Sr₂MgReO₆ (C2/m)
functional: r2SCAN meta-GGA
saturation magnetic polarisation J_s: 0.095 T
spin polarization P at the Fermi energy: 100 %

K₃Gd(PO₄)₂ (P2₁/m)
functional: r2SCAN meta-GGA
constant-volume specific heat (Cv, 298 K): 0.545 J g⁻¹ K⁻¹

ScRuIn (P6̄2m)
functional: r2SCAN meta-GGA
mean atomic volume: 18.6 Å³ per atom

Ca₂CuRuO₆ (P2₁/c), at a temperature of 300 K
functional: r2SCAN meta-GGA
50% quantile of the κ_L-weighted phonon frequency distribution for a 100 nm grain size: 91 cm⁻¹
90% quantile of the κ_L-weighted phonon frequency distribution for a 100 nm grain size: 225 cm⁻¹

Fd-3m Bi2Ru2O7(110) on F-43m TiPtGe(110)
functional: r2SCAN+rVV10
closest atomic contact across the interface: 1.79 angstrom
interfacial dipole shift: -0.11 eV

Sr₂AsCl (R3̄m)
functional: DFT (PBEsol)
lowest zone-centre optic mode frequency (negative when imaginary): 87.11 cm⁻¹

(011) BaSrAg₂ surface (Amm2), terminated by Ba over Ag
functional: r2SCAN meta-GGA
work function Φ: 2.13 eV

Ti₃ZrS₃Se₅ (Cm), external pressure of 8 GPa
functional: DFT-LDA
remark: doubtful: the average over energy may be far from the value at the Fermi level itself, and can even change the other way
density of states within about 0.4 eV of the Fermi energy: 0.315 states/eV per atom

C₁₇H₁₇N₃OS (P1̄)
functional: r2SCAN+rVV10
absolute value of the nuclear quadrupole coupling constant of sulfur: 27.1 MHz
highest NQR transition frequency for S: 14.4 MHz

Hf₂V₄Cu₃C₃ (C2/c)
functional: r2SCAN meta-GGA
nearest-neighbour V–C distance: 1.98 angstrom
nearest-neighbour Hf–C distance: 2.28 angstrom
smallest copper–copper separation d_min: 2.58 angstrom

AgTa2F12 (P-1), neutral Ta vacancy, Ta-rich
functional: r2SCAN+rVV10
defect formation energy (no ionic relaxation): 24.72 eV

YCoSb₂ (P4/nmm)
functional: PBEsol+DMFT
maximum PM-phase persistent d-shell moment: 0.570 Bohr magnetons
largest unscreened (instantaneous) d-shell local moment: 1.460 Bohr magnetons

ScCo₄Pd (F4̄3m)
functional: r2SCAN meta-GGA
Sc magnetic moment: -0.36 Bohr magnetons
Co magnetic moment: 1.91 Bohr magnetons
Pd magnetic moment: 0.20 Bohr magnetons

Y₂Rh₄Pt₂B (I4/mmm)
functional: r2SCAN meta-GGA
Drude plasma energy ħΩ_p: 4.63 eV
v_F,rms: 3.86 ×10⁵ m/s
product of resistivity and mean free path: 9.61 ×10⁻¹⁶ Ω m²
ħω_p,min: 4.52 eV
maximum plasma frequency: 4.68 eV
product of bulk resistivity and mean free path (ρ_0λ) along the optimal axis: 9.34 ×10⁻¹⁶ Ω m²

LaAlO3 (Imma)
functional: r2SCAN shifted to the HSE06 gap
n(0): 2.03
ε_inf: 4.10
RI at 589 nm: 2.06
zero-frequency electronic birefringence Δn(0): 0.014
double refraction for 589 nm light: 0.015
Abbe's number: 45
observed: LaAlO3 (phase not stated): refractive index = 4.98 (at 299792 nm, at 1 THz), electronic permittivity = 4

LiLa4CuO8 (Cmmm)
functional: r2SCAN meta-GGA
nearest-neighbour Cu–O distance: 1.81 angstrom
nearest-neighbour Li–O distance: 1.91 angstrom
nearest-neighbour La–O distance: 2.34 angstrom

shandite-type Rh₃Pb₂S₂
functional: r2SCAN meta-GGA
nearest-neighbour Rh–S distance: 2.32 angstrom
nearest-neighbour Rh–Pb distance: 2.86 angstrom

(111̄) Tl₂Sn₂S₃ surface (C2/c)
functional: r2SCAN+rVV10
specific surface energy: 0.36 J/m^2

Ba₂PCl (101̄4)/TlF₃ (010)
functional: r2SCAN+rVV10
work of separation W_sep: 1.40 J/m^2
closest atomic contact across the interface: 2.50 angstrom

Mg₃Zn₃S₂Te₄ (P1)
functional: DFT (PBEsol)
remark: doubtful
ε_∞ (isotropic average): 6.652
direction-averaged n(0): 2.579

(001) ZrTi₂Ge surface (P4₂/n)
functional: r2SCAN+rVV10
work function Φ: 3.85 eV

LaCoTcO₆ (P312)
functional: r2SCAN+U shifted to the HSE06 gap
refractive index perpendicular to the c axis at 589 nm: 2.67
refractive index n_c at 589 nm: 2.45

SnPO3F (P21/c), electrons
functional: HSE06 + SOC
thermoelectric power (TEP) at 900 K with doping of 1e+18 per cubic centimetre: -584 uV/K
thermoelectric power (TEP) at 900 K with doping of 1e+19 per cubic centimetre: -387 uV/K
thermoelectric power (TEP) at 900 K with doping of 1e+20 per cubic centimetre: -198 uV/K
thermoelectric power (TEP) at 900 K with doping of 1e+21 per cubic centimetre: -60 uV/K

Mg₂HfZr₃N₆ (C2)
functional: r2SCAN meta-GGA
net magnetization: 0.00 μB/atom

Ca₂AgN (Cmcm)
functional: PET-OMAD-S (machine-learned potential)
formation enthalpy: -0.67 eV atom⁻¹

MoPt₂Te₆ (C2/m)
functional: PET-OMat-S (machine-learned potential)
remark: doubtful: it includes the strain energy of another functional's geometry
formation enthalpy: -0.23 eV atom⁻¹

Cs₃SnGe₂Br₉ (P3̄m1)
functional: r2SCAN+rVV10
mean atomic volume: 34.8 Å³ per atom

Li₂Mg₆Pd (P3̄m1)
functional: r2SCAN meta-GGA
unscreened Drude ħω_p: 6.29 eV
unscreened plasma energy (minimum over polarisation directions): 5.85 eV
lowest plasmon energy: 11.14 eV
plasmonic figure of merit −ε′/ε″ at 633 nm: 1.1
α_s (opaque sample): 23 %
fraction of daylight transmitted by a 10-nm-thick film: 23 %

Rb₂AgCrCl₆ (Fm3̄m)
functional: r2SCAN+U+rVV10 shifted to the HSE06 gap
photon energy at which the direct absorption coefficient reaches 10 μm⁻¹: 3.19 eV
α_direct at λ = 589 nm: 0.00 per μm
ideal solar cell efficiency for a 0.5 μm thick absorber with direct absorption only: 5.0 %

Mg3Ti9O20 (P1)
functional: r2SCAN+U
K/G: 2.27
longitudinal wave speed c_L: 8.66 km/s
shear sound velocity: 4.56 km/s
average elastic wave velocity v_m: 5.10 km/s
Debye characteristic temperature: 672 K
minimum lattice thermal conductivity: 1.9 W/m·K

Sr₄AuN₂ (Cmcm)
functional: r2SCAN+rVV10
hyperbolic window width: 0.24 eV
average interband ε₂ between 800 and 2500 nm: 4.0

kappa-AlF₃
functional: r2SCAN + SOC
valence-band spin splitting: 0.00 meV
valence-band spin-splitting strength α_v: 0.00 eV Å
spin-orbit-induced spin splitting in the conduction band: 0.00 meV
spin-splitting parameter α of the conduction band: 0.00 eV Å